DFT results

monoclinic Mg1 S3 Sc2 in C2/m / DFT-r2SCAN / volume of the conventional unit cell 424.1 Å³ / number of atoms in the cell 24
orthorhombic Be1 Pd1 Pt1 in Cmcm / DFT-r2SCAN / volume of the conventional unit cell (12 atoms) 151.6 Å³
orthorhombic As1 K1 La1 in Imm2 / DFT-r2SCAN / volume of the conventional unit cell (Z = 4) 378.4 Å³
KCu2BiCl6 in R-3 / TM / volume of the conventional unit cell (hexagonal axes, Z = 3) 831.4 Å³ / volume per atom 27.71 Å³
orthorhombic Mn1 Pa1 Si1 in Pnma / DFT-r2SCAN / volume of the conventional unit cell (12 atoms) 216.2 Å³
monoclinic B8 Mn1 V5 in C2 / DFT-r2SCAN / volume of the conventional unit cell (Z = 2) 234.9 Å³ / volume per atom 8.390 Å³
tetragonal Al1 Ga1 In2 Sb4 in I-4 / PET-OMat-S+D3(BJ) (machine-learned potential) / volume of the conventional unit cell 509.2 Å³ / number of formula units Z 2 / volume per atom 31.83 Å³
MgSn5 in P-62m / DFT-PBEsol / volume of the conventional unit cell (Z = 1) 151.9 Å³ / volume per atom 25.32 Å³
orthorhombic Co1 Sn8 Zn1 in C222 / PET-OMat-S (machine-learned potential) / volume of the conventional unit cell (20 atoms) 487.7 Å³
monoclinic Ge4 S1 Se2 Te1 in C2/m / DFT-PBEsol / volume of the conventional unit cell (16 atoms) 350.3 Å³
TaV2Al in Fm-3m / DFT-r2SCAN / volume of the conventional unit cell (Z = 4) 247.2 Å³
Nb2WMo9 in Immm / r²SCAN+SOC / volume of the conventional unit cell 384.2 Å³ / number of atoms in the cell 24 / volume per atom 16.01 Å³
trigonal Be2 Cd6 Se5 Te3 in P3m1 / DFT-r2SCAN / volume of the conventional unit cell 450.1 Å³ / number of formula units Z 1
HgIn2Se4 in I-4 / rev-vdW-DF2 / volume of the conventional unit cell 406.0 Å³ / number of atoms in the cell 14
monoclinic Ba1 Cu4 O6 Pb1 in C2/m / DFT-r2SCAN / volume of the conventional unit cell 343.2 Å³ / number of atoms in the cell 24
monoclinic Hg1 In1 P1 S1 in Cm / DFT-PBEsol / volume of the conventional unit cell 203.2 Å³ / number of atoms in the cell 8